Computed values

- PbGeS3 [No. 14]: DFT (r2SCAN) density 4.80 g cm⁻³, signed distance to the hull of all other phases (positive above) -13 meV per atom, E_coh per atom 3.66 eV atom⁻¹; vs lab value: density = 5.05 g/cm³ (monoclinic)
- Si4O7F2 [No. 1]: r2SCAN+rVV10 density 2.34 g cm⁻³, E_coh per atom 6.26 eV atom⁻¹
- KAlGe [No. 129]: DFT (r2SCAN) density 3.02 g cm⁻³, signed distance to the hull of all other phases (positive above) -85 meV per atom, E_coh per atom 3.05 eV atom⁻¹, Fermi-level density of states 0.15 per eV per atom
- LiAgI2 [No. 123]: DFT (r2SCAN) density 5.40 g cm⁻³, signed distance to the hull of all other phases (positive above) 37 meV per atom, E_coh per atom 2.55 eV atom⁻¹
- Rb2Pb2O3 [No. 199]: r2SCAN+rVV10 density 6.48 g cm⁻³, signed distance to the hull of all other phases (positive above) -57 meV per atom, E_coh per atom 3.77 eV atom⁻¹
- RbAu2Br6Cl [P-1]: r2SCAN+rVV10 density 5.37 g cm⁻³, signed distance to the hull of all other phases (positive above) 32 meV per atom, E_coh per atom 2.47 eV atom⁻¹
- Pb2CrTaO6 [Fm-3m]: DFT (r2SCAN) density 9.86 g cm⁻³, E_coh per atom 5.64 eV atom⁻¹
- Ti3Se2S2Br4 [No. 10]: DFT (r2SCAN) density 4.00 g cm⁻³, signed distance to the hull of all other phases (positive above) 31 meV per atom, E_coh per atom 4.12 eV atom⁻¹